DFT (r2SCAN) run on PtIn6Ge2O9 in Fm-3m finished: dominant Raman mode frequency = 238 cm^-1, area fraction of the most intense Raman line in per cent = 27, Raman scattering efficiency S of the strongest mode = 340 ×10⁻⁹ per cm per sr, Raman efficiency summed over all modes = 1300 ×10⁻⁹ per cm per sr, average electronic dielectric constant = 6.33
DFT (r2SCAN) run on Ca₄GeS₅ in I4, #79 finished: dominant Raman mode frequency = 257 cm^-1, area fraction of the most intense Raman line in per cent = 28, Raman scattering efficiency S of the strongest mode = 1200 ×10⁻⁹ per cm per sr, Raman efficiency summed over all modes = 4500 ×10⁻⁹ per cm per sr, average electronic dielectric constant = 5.67
DFT (r2SCAN) run on ErMoO₄Cl in C2/m, #12 finished: dominant Raman mode frequency = 972 cm^-1, area fraction of the most intense Raman line in per cent = 32, Raman scattering efficiency S of the strongest mode = 340 ×10⁻⁹ per cm per sr, Raman efficiency summed over all modes = 1000 ×10⁻⁹ per cm per sr, average electronic dielectric constant = 3.53
r2SCAN+rVV10 and r2SCAN run on K₂P₂S₆ in Immm, #71 finished: dominant Raman mode frequency = 417 cm^-1, area fraction of the most intense Raman line in per cent = 42, Raman scattering efficiency S of the strongest mode = 1700 ×10⁻⁹ per cm per sr, Raman efficiency summed over all modes = 4100 ×10⁻⁹ per cm per sr, average electronic dielectric constant = 4.04